Calculated properties

r2SCAN run on cubic Bi2La2O7 in Fd-3m, #227 finished: contrast of the reflectance between polarisations at 633 nm = 0 points
r2SCAN run on trigonal Y5SrP2S4 in P-3m1, #164 finished: contrast of the reflectance between polarisations at 633 nm = 18 points, mean ε2 of the transitions between bands from 800 to 2500 nm = 14.9, mean absorption of a small sphere in water from 700 to 1350 nm = 35.2 μm² per μm³, mean absorption of a small sphere in water from 400 to 700 nm = 10.5 μm² per μm³